Simulation summary

Crystal  Symmetry  System  Method  ΔV on adding one C atom [Å3]  Change in total cell magnetisation on addition of one carbon atom [μ_B]
orthorhombic Y3IrO  #63  C interstitial  DFT-r2SCAN  8.1  0.00